Simulation summary

* orthorhombic Tb2Te3 (space group Fddd): r2SCAN+rVV10 elastic stiffness constant C44 18.9 GPa, elastic stiffness constant C55 29.3 GPa, elastic stiffness constant C66 19.7 GPa
* monoclinic UK2O2Se2 (space group C2/m): DFT-r2SCAN average Bader volume of K 21.2 Å³, average Bader volume of U 17.2 Å³, average Bader volume of O 17.2 Å³, average Bader volume of Se 40.2 Å³
* rhombohedral RhIr3CaSr (space group R3m): DFT (LDA) (remark: doubtful: it includes the strain energy of another functional's geometry) heat of formation -0.32 eV per atom
* orthorhombic Co2IrNi (space group F222): DFT-HSE06 net spin moment 1.47 Bohr magnetons per atom
* NiPd4AlAs (space group P4/mmm): DFT-HSE06 calculated bandgap energy 0.00 eV
* monoclinic Fe4CaBaO7 (space group Cc): r2SCAN+U shear modulus 32.1 GPa, Young's modulus 87.3 GPa, negative ratio of transverse to axial strain 0.36, density ρ 4.67 g/cc, bulk modulus B 103 GPa, universal anisotropy index A^U 0.20
* ScMgZr (space group I4mm): DFT-r2SCAN V/N 23.5 Å3/atom
* PbSe2 (space group Pnnm): r2SCAN shifted to the HSE06 gap with spin–orbit coupling refractive index extrapolated to infinite wavelength 3.82, high-frequency dielectric constant 14.6, refractive index at a wavelength of 589 nm 3.11, long-wavelength Δn 1.587, double refraction for 589 nm light 1.232, absorption threshold for vertical transitions at α = 1 μm⁻¹ 0.55 eV
* Zr8C5N3 (space group R-3m), (0001) surface, ending in CN (out of CN3) over 4 Zr and, on the other side, ending in 2 N (out of CN3) over 4 Zr: DFT-r2SCAN averaged surface energy E_surf 3.18 J m⁻², isotropic part of the mean tensile surface stress -1.8 N/m
* monoclinic ScYSi2O7 (space group C2): DFT-r2SCAN max. EO coefficient r_ij 1.42 pm/V, largest product of the cubed refractive index and the Pockels coefficient 7.87 pm/V, maximum n³r/ε with ε along the applied field 0.83 pm/V
* sulvanite-type NbCu3S4: PBE0 calculated direct band gap 3.89 eV
* tetragonal ZrScAsP (space group P4/mmm): DFT-r2SCAN shear modulus 74.7 GPa, Young's modulus 185 GPa, negative ratio of transverse to axial strain 0.24, density ρ 5.18 g/cc, bulk modulus B 117 GPa, universal anisotropy index A^U 0.71
* rhombohedral Na2NiC2O6 (space group R-3): r2SCAN+U E_hull 6 meV atom⁻¹, density ρ 3.34 g/cc
* orthorhombic Zn5CuSr2 (space group Cmcm): DFT-r2SCAN ħω_p 3.66 eV, v_F,rms 4.71 ×10⁵ m/s, ρ_0 × λ 19.0 ×10⁻¹⁶ Ω m², ħω_p,min 3.10 eV, ħω_p (max) 3.92 eV, product of resistivity and electron mean free path along the most favourable axis 16.7 ×10⁻¹⁶ Ω m²
* monoclinic Sn2InBi3Se8 (space group C2/m), p-type conduction: r2SCAN with spin–orbit coupling (remark: The undoped crystal's own electrons and holes change the coefficient by 10 μV/K or more up to 10²⁰ per cm³ at 300 K, up to 10²⁰ at 600 K and up to 10²¹ at 900 K, and the second set's often at heavier doping and lower temperature too. Those values, of which some even have their sign reversed, hang on the gap, and on giving electrons and holes the same relaxation time. r2SCAN usually makes a gap too narrow. HSE06 gives these bands a gap of 0.08 eV) S (300 K, doping 1e+18 cm⁻³) -59 μV K⁻¹, S (300 K, doping 1e+20 cm⁻³) 141 μV K⁻¹, S (300 K, doping 1e+21 cm⁻³) 34 μV K⁻¹
* tetragonal ordered Cs0.5K0.5HCl2 (space group I422): DFT-r2SCAN lowest zone-center optical phonon frequency (negative if imaginary) 34.90 cm^-1
* trigonal CsCrS2O8 (space group P-3): r2SCAN+U conduction-band density-of-states effective mass 26 m0, N_c at 300 K 3.3e+21 cm^-3, energy of the next same-spin conduction band above the lowest conduction band 0.00 eV, energy of the opposite-spin conduction band minimum above the CBM 0.81 eV, m_h* 14 m0, hole density-of-states effective mass 13 m0
* Ti4Se3Te5 (space group Cm): rev-vdW-DF2 heat of formation -0.76 eV per atom
* orthorhombic Bi2K8Po (space group Immm): r2SCAN+rVV10 average partial charge on potassium by Bader partitioning 0.71 e, average partial charge on bismuth by Bader partitioning -2.06 e, average partial charge on polonium by Bader partitioning -1.57 e
* orthorhombic PtY2Se (space group Cmcm): DFT-r2SCAN wavelength of the reflectance dip 630 nm, reflectivity at the bottom of the spectral dip 31 %
* tetragonal SnNiZr10Sb4 (space group I422): DFT-r2SCAN V_zz(Sb) 11.8 ×10²¹ V/m², (V_xx − V_yy)/V_zz at the Sb site 0.91, unsigned quadrupole coupling constant (QCC) of Sb 155 MHz, highest nuclear quadrupole resonance frequency of antimony 41.6 MHz
* L12 Cu3Al (space group Pm-3m): DFT-r2SCAN avg. on-site spring constant k of Cu 106 N/m, avg. on-site spring constant k of Al 124 N/m
* tetragonal ZnPdBaSi2 (space group I-4m2): DFT-r2SCAN interband ε_2 averaged over 800–2500 nm 17
* monoclinic NiBiO3 (space group P2_1/m), neutral O-site vacancy (VO), 2e site (0.85, 0.25, 0.03), under O-rich conditions: r2SCAN+U formation energy 1.23 eV